Compound, Symmetry, System, Theory, Remark, Result
SrHOBr (010), No. 12, thickness t = 4.2 Å, HSE06, -, film thickness (nucleus to nucleus) 4.518 Å; minimum distance between any two atoms 0.955 Å
β-Al0.25In0.25Ga1.5O3/β-Al1.5In0.25Ga0.25O3 on β-Al0.25In0.25Ga1.5O3(010), -, -, a dielectric-dependent hybrid + SOC, this method failed a lab check: barrier for holes, VBO (β-Al0.25In0.25Ga1.5O3 relative to β-Al1.5In0.25Ga0.25O3) 0.196 eV
CuMgP4O12, C2/c, -, r²SCAN+U, -, Cu magnetic moment 0.80 Bohr magnetons
Cs3ReCl2F6, No. 12, -, r2SCAN, -, net magnetization 0.076 T
Pt2SeS3, C2/m, -, r²SCAN+rVV10, -, monolayer E_vac − E_VBM 6.38 eV; monolayer electron affinity χ 4.56 eV; layer thickness d (between outermost atomic centres) 2.93 Å; relaxation strain of the exfoliated layer -0.2 %; d_interlayer (bulk) 5.64 Å; shortest interlayer contact 3.56 Å
TaB(010) (Cmcm) contact to TiO2(100) (P4_2/mnm), -, -, r²SCAN+rVV10 with HSE06 band edges, this method failed a lab check: a barrier's change between two metals on one substrate, electron injection barrier 0.455 eV; hole injection barrier 2.92 eV
NbNi2Si2, No. 127, -, PBEsol, -, C33 338.4 GPa; C44 61.89 GPa; ν (Hill average) 0.309; longitudinal acoustic velocity (polycrystalline average) 6.749 km/s; transverse wave speed cT in a polycrystalline solid 3.547 km/s; elastic Debye temperature θD 512.3 K
PdSb2, Pnnm, -, r2SCAN, -, spectral reflectance R(λ) at 450 nm 61 %; spectral reflectance R(λ) at 550 nm 64 %; spectral reflectance R(λ) at 633 nm 60 %; spectral reflectance R(λ) at 650 nm 59 %
Li5SbO4, No. 11, -, r2SCAN, -, EFG Vzz (Sb) -35.4 ×10²¹ V/m²; (Vxx − Vyy)/Vzz at the Sb site 0.21; magnitude of e²qQ/h at the Sb site 465 MHz; highest Sb NQR frequency 138 MHz
PbMgSe2, No. 59, [010]–[100] shear strain: +3%, rev-vdW-DF2, -, strain energy per atom 3.192 meV/atom; shear stress τ 1.174 GPa
V2W3C2N3, No. 156, "substitutional Mo impurity at the W site (site 3 of 3), 1 in every 12 substituted", GAM, doubtful: it includes the strain energy of another functional's geometry, substitution energy E_sub -0.29 eV
Hf3VTe8, No. 166, -, r²SCAN+rVV10, -, ωp 1.89 eV; root-mean-square Fermi velocity 3.34 ×10⁵ m/s; ρ0 × λ 64.1 ×10⁻¹⁶ Ω m²; lowest Drude plasma frequency 0.81 eV; maximum Drude plasma frequency 2.24 eV; resistivity–mean free path product along the best axis 48.2 ×10⁻¹⁶ Ω m²
CaBi2TiO6, R3, -, r2SCAN, -, mean atoms-in-molecules (AIM) basin volume for Ca 11.3 Å3; mean atoms-in-molecules (AIM) basin volume for Bi 19.2 Å3; mean atoms-in-molecules (AIM) basin volume for Ti 7.2 Å3; mean atoms-in-molecules (AIM) basin volume for O 14.0 Å3
W3Mo4Cr, No. 123, -, r2SCAN, -, heat of formation 0.07 eV/atom
TaRhGe, Pnma, "(010) surface, 7.7 Å film", rev-vdW-DF2, -, DOS within ~0.2 eV of EF 0.792 states/eV per atom
NbC(100) (Fm-3m) on top of PbS(100) (Fm-3m), -, -, r²SCAN+rVV10, this method failed a lab check: work of separation, work of separation 0.72 J/m2
Ta6MoOs, No. 139, -, r2SCAN, -, ε′(633 nm) -1.4; imaginary relative permittivity (2nk) at 633 nm 21
SrCaMnTiO6, No. 4, -, r²SCAN+U, -, stiffness matrix element C44 112 GPa; stiffness matrix element C55 116 GPa; stiffness matrix element C66 78.7 GPa; stiffness matrix element C15 3.2 GPa; stiffness matrix element C25 2.0 GPa; stiffness matrix element C35 -4.3 GPa
BaVO3, P1, -, r²SCAN+U, -, maximum integrated spin magnetization within an atomic sphere 1.40 Bohr magnetons
Tl2YUS4, No. 10, -, r²SCAN+rVV10, -, conduction-band effective mass 1.20 m_0
LaCu4As3, No. 123, -, r2SCAN, -, absorption cross section per unit volume of a small sphere in water from 400 to 700 nm 19 μm²/μm³; absorption cross section per unit volume of a small sphere in water from 700 to 1350 nm 7.6 μm²/μm³
eta-Mn3N2, -, -, PBEsol+DMFT at 600 K, -, relative DMFT spectral weight of the magnetic ions at the poorer gap edge (taken as 0 for no gap or a gap set by a wide band) 0.00 %; site-averaged persistent magnetic moment μ_Mn in DMFT 4.20 Bohr magnetons
NaSeO4, P-1, -, PBEsol, -, mean atomic volume 14.4 Å³ per atom
ordered AgTe0.5S1.5 (100), No. 36, "top layer S, then Ag, from the bulk band edges", HSE06, -, surface ionization potential (IP) 6.08 eV
a-Hf0.52Sc0.24Si0.17Al0.07O0.74N0.74, -, -, r²SCAN+rVV10, a learned potential made the glass; this method failed its lab check; its conductivities tend to be low, AF thermal conductivity at 300 K 0.777 W/m-K; thermal diffusivity D at T = 300 K 0.324 mm²/s
Pb3Fe2O4Cl2, No. 139, -, PET-OMat-S (machine-learned potential), -, mean atomic volume 17.9 Å³ per atom
BaSrMgSe3, No. 62, calculated at 300 K, r²SCAN+rVV10, -, lattice thermal conductivity 1.7 W/m-K; isotopically pure lattice thermal conductivity 1.7 W/m-K; lattice thermal conductivity at a grain size of 100 nm 1.4 W/m-K; lattice heat diffusivity 1.2 mm²/s; CV per unit volume 1.36 MJ/(m³ K); heat-capacity-weighted relative anharmonic linewidth (% of phonon frequency) 1.4
Ba2GeTe2F2, P-4m2, -, r²SCAN and r²SCAN+rVV10, signs depend on the cell's orientation, linear electro-optic coefficient r13 -6.50 pm/V; linear electro-optic coefficient r51 0.07 pm/V
TlCuO, No. 119, temperature: 300, "Boltzmann equation in PET-MAD, on a structure that the potential relaxed and DFT didn't", -, "mode-averaged relative phonon linewidth ⟨Γ/ω⟩ (MLFF + BTE, 300 K) 9.62 %"
Cu7Te4, No. 164, -, r2SCAN, -, Cu 3d orbital occupancy per atom 9.8; barycentre of the filled part of the Cu 3d band referenced to the Fermi energy -2.87 eV; Te 5s orbital occupancy per atom 1.8; barycentre of the filled part of the Te 5s band referenced to the Fermi energy -11.80 eV; Te 5p orbital occupancy per atom 4.6; barycentre of the filled part of the Te 5p band referenced to the Fermi energy -3.55 eV
Ag2HgSiSe2S2, No. 31, -, HSE06, -, calculated bandgap 1.12 eV
C18H4F4N4S4, No. 2, -, r²SCAN+rVV10, -, S 3p orbital occupancy per atom 3.7; occupied S 3p band center relative to the valence band maximum -4.82 eV; F 2p orbital occupancy per atom 5.0; occupied F 2p band center relative to the valence band maximum -7.24 eV